First-principles data

KLiBeF4 (P6_3); G0W0@r2SCAN; min. Eg^dir (G0W0, r2SCAN start) 12.25 eV; difference between the direct and fundamental band gaps (G0W0 from r2SCAN) 0.08 eV
C2NS2Cl3 (P-1); r2SCAN+D3; heat of formation -0.03 eV atom⁻¹
Li2CaZn5Fe2O10 (P1); DFT-r2SCAN (remark: the magnetic order is undecided); net magnetic moment μ 0.00 Bohr magnetons per atom
potassium peroxide (K2O2) (Cmce); DFT-HSE06; net magnetic moment μ 0.00 Bohr magnetons per atom